First-principles data

According to GGA-PBEsol, Rb2NaAs [P63/mmc] has a calculated gap between the highest occupied and lowest unoccupied levels of 0.126 eV.

At the PBEsol+D3(BJ) level, In2AsSb [Pm] shows a calculated gap between the highest occupied and lowest unoccupied levels of 0.000 eV.

At the HSE level, a neutral O-site vacancy (V_O) (4-fold site) in Nb2O6SrTi2 [P4/mmm] (33-atom host supercell) shows a calculated gap between the highest occupied and lowest unoccupied levels of 0.124 eV.

At the r²SCANh level, a neutral Pt vacancy (site 1 of 3) in TiPt3SSe7 [Cm] (24-atom cell) (remark: doubtful) shows a calculated gap between the highest occupied and lowest unoccupied levels of 0.149 eV.

According to HSE, Ga7AlAs8 [R3] has a calculated gap between the highest occupied and lowest unoccupied levels of 0.187 eV.

At the WC level, a neutral Tl-site vacancy (V_Tl) in F6NaRb2Tl [Fm-3m] (40-atom host supercell) (remark: doubtful: the cell's symmetry or starting geometry may have kept it from a lower structure) shows a calculated gap between the highest occupied and lowest unoccupied levels of 0.000 eV.

According to GGA-PBEsol, FeO8SbSr4 [Cmmm] (remark: not the ground state) has a calculated gap between the highest occupied and lowest unoccupied levels of 0.105 eV.

According to HSE, Sn incorporated on the Sb sublattice (Sn_Sb) (site 3 of 4) in ordered In0.75Al0.25As0.5Sb0.5 [Cm] (substitution level 1/8) has a calculated gap between the highest occupied and lowest unoccupied levels of 0.000 eV.

At the DD-RSH-CAM level, Er incorporated on the W sublattice (Er_W) in wolframite-type magnesium wolframate [P2/c] (substitution level 1/4) shows a calculated gap between the highest occupied and lowest unoccupied levels of 1.639 eV, a net spin magnetic moment per cell of 6 Bohr magnetons and a highest spin moment of any atom of 3.018 Bohr magnetons.

At the WC level, a neutral In-site vacancy (V_In) (site 1 of 6) in In2NP [Cm] (36-atom host supercell) shows a calculated gap between the highest occupied and lowest unoccupied levels of 0.000 eV.

According to DD-r²SCANH, Hg incorporated on the Cu sublattice (Hg_Cu) in copper(I) tetracyanoborate [P-43m] (substitution level 1/4) has a calculated gap between the highest occupied and lowest unoccupied levels of 3.146 eV, a net spin magnetic moment per cell of 1 Bohr magnetons and a highest spin moment of any atom of 0.505 Bohr magnetons.

According to HSE, a neutral Si-site vacancy (V_Si) (site 6 of 6) in ordered Sn0.1Ge0.3Si0.6 [Imm2] (30-atom host supercell) (remark: doubtful: a label or description may not fit the structure that was computed) has a calculated gap between the highest occupied and lowest unoccupied levels of 0.000 eV.

At the WC level, Al2Fe [Fddd] shows a calculated gap between the highest occupied and lowest unoccupied levels of 0.192 eV.

At the HSE level, Bi incorporated on the Te sublattice (Bi_Te) in AgLaS2SrTe [Cmcm] (dopant: Bi, 25%) shows a calculated gap between the highest occupied and lowest unoccupied levels of 0.000 eV.

At the HSE level, Ti incorporated on the Ga sublattice (Ti_Ga) in Ga2Se2Te [I41md] (substitution level 1/16) shows a calculated gap between the highest occupied and lowest unoccupied levels of 1.986 eV, a net spin magnetic moment per cell of 1 Bohr magnetons and a highest spin moment of any atom of 0.897 Bohr magnetons.

According to WC, In3LaTe6Y2 [C2/m] has a calculated gap between the highest occupied and lowest unoccupied levels of 0.190 eV.

At the B1WC level, C substituting for Ge in SnGeSi [I-4m2] (25% C) (remark: doubtful: the run may have ended in a false, metastable or unconverged electronic or spin state) shows a calculated gap between the highest occupied and lowest unoccupied levels of 0.000 eV.

According to rev-vdW-DF2, Ge9Si2Sn3 [P1] has a calculated gap between the highest occupied and lowest unoccupied levels of 0.000 eV.

At the rVV10 level, P incorporated on the Se sublattice (P_Se) (site 2 of 6) in ordered In1.5Al0.5Se3 [Cm] (substitution level 1/18) shows a calculated gap between the highest occupied and lowest unoccupied levels of 0.092 eV.

At the DD-RSH-CAM level, Pb substituting for Y (site 2 of 2) in YInO3 [P63cm] (1 in 6) shows a calculated gap between the highest occupied and lowest unoccupied levels of 1.639 eV, a net spin magnetic moment per cell of 1 Bohr magnetons and a highest spin moment of any atom of 0.308 Bohr magnetons.

According to HSE, InGaSb2 [Pm] has a calculated gap between the highest occupied and lowest unoccupied levels of 0.168 eV.

At the WC level, As substituting for Se (site 1 of 2) in Hg4SSe3 [Pmm2] (1 in 12) shows a calculated gap between the highest occupied and lowest unoccupied levels of 0.000 eV.